With r2SCAN meta-GGA, we obtain for Au5Ta (No. 12) (under biaxial strain of +3% in the (001) plane) a largest Ta–ligand distance in the first coordination shell of 2.968 Å and an ε⊥ (normal to the (001) plane) of -4.105 %.